crystal & space group & functional & calculated band-gap energy [eV] \\
\hline
rock salt tantalum monocarbide & Fm3̄m, no. 225 & PBEsol+SOC & 0.0 \\
ZrNi4As2 & P42/mnm & DFT-r2SCAN & 0.0 \\